First-principles data

r2SCAN meta-GGA run on NiCo2Se4 (#227) finished: total spin moment per formula unit = 0.00 μB
r2SCAN meta-GGA run on MnCu7Al4 (P-1) finished: total spin moment per formula unit = 0.00 μB
PBE+U run on EuSr3Ti4O12 (#123) (remark: another spin order may be lower) finished: total spin moment per formula unit = 7.0 μB
r2SCAN meta-GGA run on GeSiO4 (#20) finished: total spin moment per formula unit = 0.00 μB
r2SCAN meta-GGA run on Ag3CrO4 (#5) (remark: the magnetic order is undecided) finished: total spin moment per formula unit = 0.97 μB
r2SCAN meta-GGA run on Ni6AgBi (#123) (remark: doubtful; another spin order may be lower) finished: total spin moment per formula unit = 2.29 μB
r2SCAN meta-GGA run on LiYb2IrO6 (#14) finished: total spin moment per formula unit = 0.00 μB
DFT-LDA run on RbGdS2 (#194) (remark: another spin order may be lower) finished: total spin moment per formula unit = 7.0 μB
r2SCAN meta-GGA run on WReS3Te (#156) (remark: another spin order may be lower) finished: total spin moment per formula unit = 0.66 μB
r2SCAN+U run on Y24Cu7TiO48 (#1) (remark: the magnetic order is undecided) finished: total spin moment per formula unit = 1.00 μB
r2SCAN+rVV10 run on PbGa2S4 (#70) finished: total spin moment per formula unit = 0.00 μB
DFT (PBE) run on ReNiBi (#216) (remark: another spin order may be lower) finished: total spin moment per formula unit = 2.80 μB